{"formula": "TiPt3 (D0_24, Ni3Ti type, P63/mmc, Z = 4)", "source": "experimental", "unit-cell volume [Å³]": 238}